Calculated properties

r2SCAN meta-GGA predicts that Sc₃Ag₂RbTe₆ (C2/m, #12) has a conventional cell volume of 757.7 Å³ and a number of atoms in the cell of 24. r2SCAN+rVV10 gives ZnAlAsO (Pca21) a conventional cell volume of 260.0 Å³ and a number of atoms in the cell of 16.